{"compound": "Ti2AgGa", "space_group": "Fm-3m", "method": "DFT-PBEsol", "remark": "without LO-TO splitting", "highest-frequency Γ mode without LO–TO splitting [1/cm]": 232}
{"compound": "Cs3In2As3", "space_group": "Cmme", "method": "DFT-r2SCAN", "enthalpy of formation [eV atom⁻¹]": -0.58}
{"compound": "Mn2CoPtN", "space_group": "P4/mmm", "method": "DFT-r2SCAN", "elastic modulus c11 [GPa]": 268, "elastic modulus c12 [GPa]": 81.7, "elastic modulus c13 [GPa]": 120, "elastic modulus c33 [GPa]": 370, "elastic modulus c44 [GPa]": 87.1, "elastic modulus c66 [GPa]": 69.7}
{"compound": "NaCuBi2O2Se2", "space_group": "P-4m2", "method": "MACE-MPA-0 (machine-learned potential)", "V/N [Å³/atom]": 18.9}
{"compound": "Ca2ZrSi4O12", "space_group": "P2_1/m", "method": "DFT-r2SCAN", "elastic modulus c46 [GPa]": 0.7}
{"compound": "ordered Mg0.5Cd2.5As2", "space_group": "I4_1/a", "system": "temperature: 300", "method": "r2SCAN+rVV10", "lattice contribution to the thermal conductivity at 300 K, maximized over direction (Boltzmann equation, r2SCAN functional) [W/(m K)]": 0.52, "isotropic average of the lattice thermal conductivity tensor at 300 K without isotopic disorder (phonon Boltzmann equation, r2SCAN meta-GGA) [W/(m K)]": 0.49, "4ph scattering rate Γ_4ph normalised by the total rate for heat-carrying modes at 300 K (BTE with r2SCAN force constants) [%]": 21.8, "phonon mean free path at 50% cumulative lattice thermal conductivity at 300 K (BTE, r2SCAN) [nm]": 35.0, "aa component of the lattice thermal conductivity tensor at 300 K (BTE with r2SCAN force constants) [W/(m K)]": 0.52, "κ_L along b at 300 K (r2SCAN, phonon BTE) [W/(m K)]": 0.52}
{"compound": "RhSbAs", "space_group": "P2_1/c", "system": "(100) slab", "method": "DFT-r2SCAN", "γ_surf [J m-2]": 1.07}
{"compound": "CaLaZn3", "space_group": "Cmcm", "system": "(010) slab, outermost layer Ca, subsurface Zn", "method": "DFT-r2SCAN", "mean in-plane tensile surface stress [N/m]": 0.8}
{"compound": "LuYO2(O2)", "space_group": "Cm", "system": "(010) slab, outermost layer LuYO2(O2), subsurface LuYO2(O2)", "method": "DFT-r2SCAN", "γ_surf [J m-2]": 1.54}
{"compound": "Zr3GaN", "space_group": "Cmcm", "method": "DFT-r2SCAN", "ε_2 at 0.5 eV excluding the intraband (Drude) term": 29, "ε_2 at 0.75 eV excluding the intraband (Drude) term": 24, "ε_2 at 1 eV excluding the intraband (Drude) term": 21, "ε_2 at 1.25 eV excluding the intraband (Drude) term": 17, "ε_2 at 1.5 eV excluding the intraband (Drude) term": 20, "ε_2 at 2 eV excluding the intraband (Drude) term": 18}
{"compound": "Sc4Ta2Ga3N3", "space_group": "C2/c", "method": "DFT-r2SCAN", "DOS at the Fermi level (SOC included) [per eV per atom]": 0.23}
{"compound": "Sr0.5Pb0.5Hf0.25Ti0.75O3/CaHfO3 on CaHfO3(001)", "method": "a dielectric-dependent hybrid + SOC", "band offset VBM(first layer) − VBM(second layer) [eV]": 1.365, "calculated bandgap of the first layer [eV]": 2.668, "calculated bandgap of the second layer [eV]": 6.698}
{"compound": "Cu2HfTe2Se", "space_group": "C2/m", "method": "DFT-r2SCAN", "highest polar LO phonon frequency [1/cm]": 222}
{"compound": "LaY3Al8", "space_group": "P3m1", "method": "DFT-r2SCAN", "color coordinate L*": 81, "a*": 0.00, "b* (CIELAB color)": 0.00, "CIELAB chroma C*": 0.00}
{"compound": "BiMgZnO4", "space_group": "Imma", "method": "DFT-r2SCAN", "absolute value of eQV_zz/h at the magnesium nucleus [MHz]": 1.85, "highest pure quadrupole resonance frequency of magnesium [MHz]": 0.507, "V_zz at the Zn nucleus [×10²¹ V/m²]": -1.33, "asymmetry parameter of the electric field gradient at Zn": 0.17, "absolute value of eQV_zz/h at the zinc nucleus [MHz]": 3.92, "highest pure quadrupole resonance frequency of zinc [MHz]": 1.17}
{"compound": "NiRhB", "space_group": "C2/m", "method": "DFT-r2SCAN", "enthalpy of formation [eV atom⁻¹]": -0.27}
{"compound": "BaPdPtBi2", "space_group": "P2_1/m", "method": "r2SCAN+rVV10", "ρλ product along the least favorable axis [×10⁻¹⁶ Ω m²]": 48.8}
{"compound": "GaTe", "space_group": "C2/m", "method": "r2SCAN+rVV10", "E_exf per unit area [meV Å⁻²]": 12.6, "E_exf [meV per atom]": 66, "monolayer ionization potential [eV]": 5.19}
{"compound": "NaCuS", "space_group": "P6_3/mmc", "method": "DFT (LDA)", "minimum optical phonon frequency ω_min at the Γ point (imaginary modes negative) [1/cm]": 63.60}
{"compound": "anti-K2NiF4-type Ca4As2O", "system": "(100) in-plane biaxial strain of -0.75%", "method": "vdW-DF-cx", "direction-averaged hole mass m_h (harmonic mean) [m0]": 0.354}
{"compound": "CsKNa2Te2", "space_group": "P4mm", "method": "HISS", "calculated energy gap [eV]": 3.00}
{"compound": "MoS2(0001) [P6_3/mmc] with a Ho2O2Se(0001) [P-3m1] overlayer", "method": "r2SCAN+rVV10", "work of separation (WoS) [J m-2]": 0.364, "shortest interfacial contact distance [Å]": 3.06, "interface dipole potential [eV]": -0.0546}
{"compound": "CCl2F2", "space_group": "Fdd2", "system": "at 6 GPa", "method": "DFT (LDA)", "remark": "doubtful: it relaxed to a cell whose proportions differ from the given one's by over 8%", "minimum optical phonon frequency ω_min at the Γ point (imaginary modes negative) [1/cm]": -40.27}
{"compound": "Ca4Bi2O", "space_group": "I4/mmm", "method": "r2SCAN + SOC", "remark": "The undoped crystal's own electrons and holes change the coefficient by 10 μV/K or more up to 10¹⁸ per cm³ at 900 K, and the second set's often at heavier doping and lower temperature too. Those values hang on the gap, and on giving electrons and holes the same relaxation time. r2SCAN usually makes a gap too narrow. HSE06 gives these bands a gap of 0.87 eV", "thermopower of the undoped material at 300 K assuming DOS-proportional scattering [uV/K]": -186, "thermopower of the undoped material at 600 K assuming DOS-proportional scattering [uV/K]": -120, "thermopower of the undoped material at 900 K assuming DOS-proportional scattering [uV/K]": -69}
{"compound": "Ba2Au2Sn", "space_group": "Immm", "system": "-3% biaxial strain in the (100) plane", "method": "AM05", "density of states within about 0.2 eV of the Fermi energy [states/eV per atom]": 0.374}
{"compound": "Sc2HfB6", "space_group": "P6/mmm", "method": "DFT-r2SCAN", "shortest B–B bond length [Å]": 1.81, "nearest-neighbour Hf–B distance [Å]": 2.52, "nearest-neighbour Sc–B distance [Å]": 2.52}
{"compound": "SrCuScSe2S", "space_group": "Cmcm", "method": "HSE06 + SOC", "a-axis Seebeck coefficient α_a (undoped, T = 900 K) [uV/K]": -200, "intrinsic Seebeck coefficient along the b axis at 900 K [uV/K]": -150}
{"compound": "ZnSnBi2", "space_group": "I-42d", "system": "uniaxially strained by -1.5% along [001]", "method": "DFT-PBEsol", "density of states within about 0.2 eV of the Fermi energy [states/eV per atom]": 0.104, "elastic strain energy [meV per atom]": 0.700, "stress along the uniaxial loading direction (positive for tension) [GPa]": -0.446}
{"compound": "NbNi4Ir", "space_group": "F-43m", "method": "DFT-r2SCAN", "DOS at the Fermi level (SOC included) [per eV per atom]": 0.62, "atomization energy per atom with SOC [eV atom⁻¹]": 5.46}
{"compound": "MgNi2AsO6", "space_group": "P1", "system": "temp. 600 K", "method": "r2SCAN+U", "wavenumber below which modes carry 50% of the heat in a polycrystal with 100 nm grains [1/cm]": 112, "wavenumber below which modes carry 90% of the heat in a polycrystal with 100 nm grains [1/cm]": 247}
{"compound": "fluorite-type CrO2", "space_group": "Fm-3m", "method": "PET-OMat-S (machine-learned potential)", "minimum optical phonon frequency ω_min at the Γ point (imaginary modes negative) [1/cm]": 408.7}
{"compound": "K2PbSTe", "space_group": "P2_1/m", "system": "applied [100]–[010] shear of +1.2%", "method": "DFT-r2SCAN", "average nearest-neighbor distance [Å]": 2.895, "minimum distance from Pb to its nearest neighbors [Å]": 2.564, "largest Pb–ligand distance in the first coordination shell [Å]": 2.564}